LiOsO2F2 (#14) was studied in DFT-r2SCAN, where its unit cell volume (Z = 4) equals 257.0 Å³.